With DFT-r2SCAN, we obtain for CaFeSi in P4/nmm a mean Bader basin volume (Ca) of 14.7 Å³, a mean Bader basin volume (Fe) of 14.4 Å³ and a mean Bader basin volume (Si) of 28.5 Å³.
Calculations on cesium rubidium neptunium sulfide (CsRbNpS3) in C2/c with r²SCAN+rVV10 yield a mean Bader basin volume (Cs) of 43.1 Å³, a mean Bader basin volume (Rb) of 29.3 Å³, a mean Bader basin volume (Np) of 22.4 Å³ and a mean Bader basin volume (S) of 39.0 Å³.
Calculations on the Y-Cu-Sn compound Y2Cu2Sn in Immm with DFT-r2SCAN yield a mean Bader basin volume (Y) of 17.1 Å³, a mean Bader basin volume (Cu) of 20.7 Å³ and a mean Bader basin volume (Sn) of 29.8 Å³.
Calculations on C13H18ClNO2S in P-1 with r²SCAN+rVV10 yield a mean Bader basin volume (C) of 9.5 Å³, a mean Bader basin volume (H) of 6.3 Å³, a mean Bader basin volume (O) of 17.9 Å³, a mean Bader basin volume (N) of 13.0 Å³, a mean Bader basin volume (S) of 5.6 Å³ and a mean Bader basin volume (Cl) of 28.7 Å³.
Calculations on barium gold aluminum germanide (Ba2AuAl4Ge3) in P-4m2 with DFT-r2SCAN yield a mean Bader basin volume (Ba) of 25.9 Å³, a mean Bader basin volume (Au) of 31.7 Å³, a mean Bader basin volume (Al) of 12.4 Å³ and a mean Bader basin volume (Ge) of 31.6 Å³.
With r²SCAN+rVV10, we obtain for AsGdTe in Pnma a mean Bader basin volume (Gd) of 17.6 Å³, a mean Bader basin volume (As) of 24.6 Å³ and a mean Bader basin volume (Te) of 34.6 Å³.
With DFT-r2SCAN, we obtain for the Ti-Nb-Cu compound TiNbCu in P21/m a mean Bader basin volume (Ti) of 11.6 Å³, a mean Bader basin volume (Nb) of 18.7 Å³ and a mean Bader basin volume (Cu) of 16.2 Å³.
Calculations on the Ni-Zn-Al compound Ni5Zn4Al in P4/mmm with DFT-r2SCAN yield a mean Bader basin volume (Ni) of 13.2 Å³, a mean Bader basin volume (Zn) of 11.2 Å³ and a mean Bader basin volume (Al) of 5.3 Å³.
Calculations on BaNiRhZn in R3m with DFT-r2SCAN yield a mean Bader basin volume (Ba) of 29.4 Å³, a mean Bader basin volume (Ni) of 17.4 Å³, a mean Bader basin volume (Rh) of 23.7 Å³ and a mean Bader basin volume (Zn) of 17.9 Å³.
Calculations on the Ca-Y-Mg compound CaY2Mg6 in P6/mmm with DFT-r2SCAN yield a mean Bader basin volume (Ca) of 17.6 Å³, a mean Bader basin volume (Y) of 24.1 Å³ and a mean Bader basin volume (Mg) of 25.0 Å³.
With DFT-r2SCAN, we obtain for magnesium osmium hydride (Mg2OsH4) in Cmcm a mean Bader basin volume (Mg) of 5.9 Å³, a mean Bader basin volume (Os) of 24.1 Å³ and a mean Bader basin volume (H) of 8.8 Å³.
Calculations on La2Mg3In4 in Cmce with DFT-r2SCAN yield a mean Bader basin volume (La) of 27.0 Å³, a mean Bader basin volume (Mg) of 9.0 Å³ and a mean Bader basin volume (In) of 39.4 Å³.
Calculations on the Rh-Pd-Pt compound RhPd8Pt2 in C2/m with DFT-r2SCAN yield a mean Bader basin volume (Rh) of 14.7 Å³, a mean Bader basin volume (Pd) of 14.6 Å³ and a mean Bader basin volume (Pt) of 16.6 Å³.
Calculations on vanadium oxide (VO2) in C2/m with r²SCAN+U yield a mean Bader basin volume (V) of 7.0 Å³ and a mean Bader basin volume (O) of 13.5 Å³.
Calculations on LiAgSnBr4 in Imma with r²SCAN+rVV10 yield a mean Bader basin volume (Li) of 4.0 Å³, a mean Bader basin volume (Ag) of 20.2 Å³, a mean Bader basin volume (Sn) of 23.0 Å³ and a mean Bader basin volume (Br) of 38.1 Å³.
With DFT-r2SCAN, we obtain for dugganite-type O14Pb3TeV2Zn3 a mean Bader basin volume (Pb) of 23.5 Å³, a mean Bader basin volume (Zn) of 10.3 Å³, a mean Bader basin volume (V) of 7.6 Å³, a mean Bader basin volume (Te) of 8.4 Å³ and a mean Bader basin volume (O) of 15.0 Å³.
With DFT-r2SCAN, we obtain for GdMn4Al8 in I4/mmm a mean Bader basin volume (Gd) of 17.8 Å³, a mean Bader basin volume (Mn) of 17.5 Å³ and a mean Bader basin volume (Al) of 14.5 Å³.
Calculations on sodium samarium bromide (Na3SmBr6) in R-3 with r²SCAN+rVV10 yield a mean Bader basin volume (Na) of 9.7 Å³, a mean Bader basin volume (Sm) of 18.1 Å³ and a mean Bader basin volume (Br) of 42.9 Å³.
Calculations on scandium palladium boride (Sc2Pd6B) in P4/mmm with DFT-r2SCAN yield a mean Bader basin volume (Sc) of 10.4 Å³, a mean Bader basin volume (Pd) of 18.2 Å³ and a mean Bader basin volume (B) of 6.1 Å³.
With DFT-r2SCAN, we obtain for HfZr4N6 in Cmcm a mean Bader basin volume (Hf) of 11.1 Å³, a mean Bader basin volume (Zr) of 11.0 Å³ and a mean Bader basin volume (N) of 13.2 Å³.
Calculations on GeN2Sr2 in Cmce with DFT-r2SCAN yield a mean Bader basin volume (Sr) of 18.1 Å³, a mean Bader basin volume (Ge) of 20.7 Å³ and a mean Bader basin volume (N) of 18.6 Å³.
With DFT-r2SCAN, we obtain for the Ba-Ga-Al compound BaGa2Al2 in I4/mmm a mean Bader basin volume (Ba) of 26.5 Å³, a mean Bader basin volume (Ga) of 26.3 Å³ and a mean Bader basin volume (Al) of 18.2 Å³.
Calculations on the Zr-Ta-Zn compound Zr2TaZn6 in P6/mmm with DFT-r2SCAN yield a mean Bader basin volume (Zr) of 15.3 Å³, a mean Bader basin volume (Ta) of 17.4 Å³ and a mean Bader basin volume (Zn) of 16.4 Å³.
Calculations on magnesium palladium arsenide (MgPd3As2) in C2/m with DFT-r2SCAN yield a mean Bader basin volume (Mg) of 6.9 Å³, a mean Bader basin volume (Pd) of 18.8 Å³ and a mean Bader basin volume (As) of 19.8 Å³.
With DFT-r2SCAN, we obtain for cesium palladium fluoride (CsPdF3) in Pm-3m a mean Bader basin volume (Cs) of 29.7 Å³, a mean Bader basin volume (Pd) of 14.3 Å³ and a mean Bader basin volume (F) of 13.2 Å³.
Calculations on yttrium palladium germanide (YPd2Ge2) in P4/nmm with DFT-r2SCAN yield a mean Bader basin volume (Y) of 16.1 Å³, a mean Bader basin volume (Pd) of 20.2 Å³ and a mean Bader basin volume (Ge) of 17.5 Å³.
Calculations on GdBi3O4Br4 in P4mm with r²SCAN+rVV10 yield a mean Bader basin volume (Gd) of 15.7 Å³, a mean Bader basin volume (Bi) of 18.6 Å³, a mean Bader basin volume (O) of 12.1 Å³ and a mean Bader basin volume (Br) of 32.1 Å³.
Calculations on the Mg-Ag-Zn compound MgAg4Zn3 in Pmm2 with DFT-r2SCAN yield a mean Bader basin volume (Mg) of 6.2 Å³, a mean Bader basin volume (Ag) of 19.9 Å³ and a mean Bader basin volume (Zn) of 14.7 Å³.
With DFT-r2SCAN, we obtain for the Hf-Pt-Cu compound HfPt6Cu5 in Cmmm a mean Bader basin volume (Hf) of 11.2 Å³, a mean Bader basin volume (Pt) of 17.7 Å³ and a mean Bader basin volume (Cu) of 10.5 Å³.
With DFT-r2SCAN, we obtain for the Ca-Pd-Au-Al compound Ca2PdAuAl4 in Amm2 a mean Bader basin volume (Ca) of 14.0 Å³, a mean Bader basin volume (Pd) of 33.2 Å³, a mean Bader basin volume (Au) of 36.6 Å³ and a mean Bader basin volume (Al) of 15.7 Å³.
With DFT-r2SCAN, we obtain for GeSb2Ti5 in I4/mcm a mean Bader basin volume (Ti) of 12.5 Å³, a mean Bader basin volume (Ge) of 21.0 Å³ and a mean Bader basin volume (Sb) of 28.4 Å³.
Calculations on the Sc-Ag compound Sc5Ag3 in P4/mmm with DFT-r2SCAN yield a mean Bader basin volume (Ag) of 29.6 Å³.